First-principles data

[r²SCAN+rVV10] Nd4Sb3 [I-43d, #220]: unit cell volume = 846.7 Å³, number of formula units Z = 4
[DFT-r2SCAN] V12O29 [P1, #1]: unit-cell volume (Z = 2) = 956.1 Å³
[PET-OMat-S (machine-learned potential)] SrSnS3 [R3m, #160]: unit cell volume (hexagonal axes, Z = 3) = 367.8 Å³
[DFT-r2SCAN] LiAgSO4 [I-4, #82]: volume of the unit cell = 194.7 Å³, number of atoms in the cell = 14
[r²SCAN+rVV10] TaTe2Br2 [C2/m, #12]: unit-cell volume (20 atoms) = 582.2 Å³
[DFT-r2SCAN] BeCuGaSe3 [Cc, #9]: volume of the unit cell = 484.9 Å³, number of atoms in the cell = 24
[revTPSS] NaBr2F [P4/mmm]: unit cell volume (Z = 1) = 97.33 Å³
[r²SCAN+rVV10] NbF4 [I4/mmm]: unit cell volume (Z = 2) = 130.9 Å³
[DFT-r2SCAN] CrZrO5 [Pnma, #62]: conventional cell volume = 503.4 Å³, number of atoms in the cell = 28
[DFT-r2SCAN] BaLuTe2 [R-3m]: volume of the unit cell (hexagonal axes) = 409.1 Å³, number of formula units Z = 3, volume per atom = 34.09 Å³
[DFT-r2SCAN] W2Fe3Si [P63/mmc, #194]: conventional cell volume = 151.7 Å³, number of formula units Z = 2, volume per atom = 12.64 Å³
[r²SCAN+D4] tetragonal BiOI [P4/nmm]: unit cell volume (6 atoms) = 149.3 Å³, volume per atom = 24.88 Å³
[vdW-DF-cx] Pd2HfIn [Fm-3m, #225]: unit cell volume (16 atoms) = 275.8 Å³
[optB86b-vdW] La2PdO2Se2 [Immm, #71]: cell volume (Z = 2) = 286.3 Å³
[HISS] LiNbO3-type MgTiO3 [R3c]: unit-cell volume (hexagonal axes, Z = 6) = 299.9 Å³, volume per atom = 9.996 Å³
[DFT-HSE06] LuNi4Ga [F-43m, #216]: unit-cell volume = 316.6 Å³, number of formula units Z = 4
[SevenNet-l3i5 (machine-learned potential)] cubic BaTiO3 [Pm-3m]: cell volume = 65.68 Å³, number of formula units Z = 1
[DFT-PBEsol] Sn5SSe4 [R-3m, #166]: cell volume V (hexagonal axes) = 773.5 Å³, number of formula units Z = 3
[MACE-MPA-0 (machine-learned potential)] Y2ScAlO6 [P4/mmm, #123]: cell volume V (10 atoms) = 115.7 Å³, volume per atom = 11.57 Å³
[HISS] RuAu [P4/nmm, #129]: cell volume V (Z = 2) = 61.29 Å³, volume per atom = 15.32 Å³
[DFT-HSE06] InVO4 [Cmcm]: unit cell volume (Z = 4) = 326.9 Å³, volume per atom = 13.62 Å³
[MACE-MPA-0 (machine-learned potential)] Pb2AsTaO6 [Amm2, #38]: unit cell volume (20 atoms) = 311.2 Å³
[r²SCAN+rVV10] KIn3CrMo11S12 [P1, #1]: unit-cell volume (28 atoms) = 559.7 Å³
[r²SCAN+D3(BJ)-ATM] NaLiCa2Tl2Sn2 [P-4m2, #115]: volume of the conventional unit cell = 208.0 Å³, number of formula units Z = 1